Calculations on Zn6Ga2Al (space group P-1) with DFT (r2SCAN) yield an Al 3p orbital occupancy per atom of 2.5 and a barycentre of the filled part of the Al 3p band referenced to the Fermi energy of -4.69 eV.
Calculations on Zn3S2Te (space group P63mc) with DFT-PBEsol yield a lowest zone-center optical phonon frequency (negative if imaginary) of 29.06 1/cm, an average lattice thermal conductivity at 300 K of 8.745 W m-1 K-1, a 300 K lattice thermal conductivity (LTC) transverse to the c axis of 9.899 W m-1 K-1, a phonon thermal conductivity along the c-axis at 300 K of 6.436 W m-1 K-1 and an average κ_L at 300 K (isotopically pure) of 9.113 W m-1 K-1.